First-principles data

According to r²SCAN, cubic DyAu2In (Fm-3m) has an average Bader charge of Dy of 1.69 e, an average Bader charge of Au of -1.06 e and an average Bader charge of In of 0.43 e.

At the r²SCAN level, trigonal RbLiRuF6 (P312) shows an E above hull of 28 meV/atom, a cohesive energy per atom of 4.10 eV/atom and a density of 3.47 g/cc.

According to r2SCAN+U, monoclinic Mn3(PO4)2 (P21/c) (T/K = 300) has a third- to second-order force ratio F3/F2 in percent at classical thermal displacements of 14, a four-phonon scattering as a percentage of all scattering of heat-carrying phonons of 13 and a percentage contribution of tunneling to thermal conductivity of 30.

At the HSE level, Ba4SrHf5O15 (R-3m) shows a high-frequency dielectric constant of 4.06, a real part of the refractive index of 2.02, a birefringence magnitude of 0.005, a R (below Eg) of 0.113 and an αe of 43.6 Å³ per formula unit.

According to r²SCAN, the (001) facet of ullmannite-type IrBiTe (16.3-Å-thick slab) has a surface ionization energy of 4.79 eV.

At the r²SCAN level, trigonal BeZnTe2 (P3m1) ((0001) biaxial strain, ε = -2.25%) shows a directionally averaged lattice thermal conductivity κL at 300 K of 23.68 W/(m K), a κph(300 K) perpendicular to the c axis of 25.88 W/(m K), a lattice thermal conductivity parallel to c (300 K) of 19.29 W/(m K) and an isotopically pure lattice thermal conductivity κ_pure at 300 K, averaged over x, y and z of 26.38 W/(m K).

According to r²SCAN, iridium-193 Mössbauer spectra of orthorhombic Ir5PtAl6 (Cmmm) has an average isomer shift relative to Ir metal of -0.36 mm/s.

At the r²SCAN level, hexagonal Hf4AuC2Sb (P-6m2) shows a principal component of the electric field gradient at the antimony site of -23.2 ×10²¹ V/m², an asymmetry parameter of the electric field gradient at Sb of 0.00, a Sb quadrupolar coupling constant CQ (absolute value) of 305 MHz and a highest-frequency Sb NQR line of 91.5 MHz.